Calculated properties

According to AMSET without the carriers' screening of phonons (r2SCAN's bands fitted to HSE06's, with spin-orbit coupling), Mg6Se5S (C2/m) has a fraction of hole scattering due to polar phonons in the pure crystal at 900 K of 94 %, an AMSET peak σS² along the most favorable axis divided by σS² along the least favorable axis at equal p-type doping and 900 K of 1.3, a p-type PF_max (AMSET, best axis, 900 K) of 9.0 μW/(cm K²), an AMSET electrical conductivity at 900 K for a hole concentration of 10¹⁹ cm⁻³ of 4 S/cm and an AMSET carrier mobility at a p-type doping level of 10¹⁹ cm⁻³ and T = 900 K of 3 cm² V⁻¹ s⁻¹.